* LiPaCl6 (C2/m): r2SCAN+rVV10 shifted to the HSE06 gap n$_{∞}$ 1.85, optical permittivity ε$_{opt}$ 3.41, refractive index at a wavelength of 589 nm 1.89, optical birefringence (λ → ∞) 0.039, birefringence at a wavelength of 589 nm 0.046, ν$_{d}$ 24